Simulation summary

tetragonal W2CoNiAl4 (space group P4mm) by vdW-DF3-opt1 → volume of the conventional unit cell (8 atoms) 107.5 Å³
tetragonal HfTiCN (space group P4/mmm) by r²SCAN → unit cell volume (4 atoms) 43.92 Å³
monoclinic ScO2 (space group C2/m) by r²SCAN → cell volume V 126.5 Å³, number of atoms in the cell 12, volume per atom 10.54 Å³
monoclinic Sr2BaCaMg2P2As2 (space group Cm) by r²SCAN → volume of the unit cell 561.9 Å³, number of formula units Z 2